Simulation summary

B32 lithium aluminide
functional: PET-OMat-S (machine-learned potential)
lowest zone-center optical phonon frequency (negative if imaginary): 266.7 1/cm

rhombohedral Ti₂MnCo₂Ga (R3̄m)
functional: DFT (r2SCAN)
ρ_calc: 6.95 g/cm³
energy above the lowest-energy combination of other phases: 148 meV per atom
energy of cohesion: 4.43 eV/atom
DOS at E_F: 0.70 per eV per atom